Simulation summary

Calculations on Sc6TeSe2S3 (space group C2/m) with r²SCAN yield a Fermi-level density of states g(EF) in the presence of SOC of 0.47 per eV per atom.
With r²SCAN, we obtain for hexagonal niobium vanadium boride Nb2VB6 (space group P6/mmm) an imaginary part of the dielectric constant due to interband transitions at 3 eV of 8.4 and an imaginary part of the dielectric constant due to interband transitions at 5 eV of 9.4.
With r2SCAN+rVV10, we obtain for tetragonal palladium nickel germanide PdNiGe (space group P4/nmm) (uniaxial strain ε = +0.5% along [110]) a N(E) within ~0.2 eV of EF of 0.159 states/eV per atom, a strain energy Es of 0.221 meV per atom and a longitudinal stress in uniaxial tension (+) or compression (−) of 1.062 GPa.
With r²SCAN, we obtain for trigonal Ti4Al2CN (space group P-3m1) an electric field gradient Vzz at Al of -4.31 ×10²¹ V/m², an Al quadrupolar asymmetry parameter ηQ of 0.00, an Al quadrupolar coupling constant CQ (absolute value) of 15.3 MHz, a highest Al NQR frequency of 4.58 MHz, an electric field gradient Vzz at C of 0.35 ×10²¹ V/m² and a C quadrupolar asymmetry parameter ηQ of 0.00.